Simulation summary

* NbSe2I2 (space group C2/m): DFT (LDA) volume of the conventional unit cell (Z = 4) 564.0 Å³
* KMgAs (space group P4/nmm): PW91 cell volume (Z = 2) 165.3 Å³, volume per atom 27.55 Å³
* Sn3Te2I2 (space group C2/m): r2SCAN+rVV10 conventional cell volume 511.8 Å³, number of formula units Z 2, volume per atom 36.56 Å³
* Ba4IrO7 (space group C2): DFT-r2SCAN unit-cell volume 411.1 Å³, number of formula units Z 2
* Cs2RbMg3H9 (space group R-3m): DFT-r2SCAN unit cell volume (hexagonal axes, Z = 3) 725.8 Å³
* TlHgCl3 (space group Pnma): DFT (LDA) volume of the unit cell (Z = 4) 492.8 Å³
* Co3Al2Ge2 (space group Immm): DFT-r2SCAN volume of the conventional unit cell 177.5 Å³, number of formula units Z 2
* Rb6Au4BrCl (space group I4/mmm): BEEF-vdW unit cell volume 919.3 Å³, number of formula units Z 2
* ZnPbSnSe3 (space group P3m1): PET-MAD-S 1.6 (machine-learned potential) (remark: doubtful: it relaxed to a cell whose proportions differ from the given one's by over 8%) conventional cell volume (6 atoms) 163.5 Å³
* Mn4Bi3Sb (space group P63/mmc): DFT-r2SCAN unit cell volume 379.2 Å³, number of atoms in the cell 16
* TiTaRu2 (space group Pmma): DFT-PBE volume of the conventional unit cell 122.4 Å³, number of formula units Z 2
* hcp Ru (space group P63/mmc): CHGNet 0.3.0 (machine-learned potential) volume of the conventional unit cell 27.92 Å³, number of atoms in the cell 2